MgTi4N5 (space group Immm) by isotropic Eliashberg theory in PBEsol -> isotropic Eliashberg T_c 5.8 K